cubic Ba2HfNbO6 (Fm-3m), +1% biaxial strain in the (111) plane by PBEsol+DMFT => electronic heat capacity coefficient γ 11.48 mJ/(mol K²)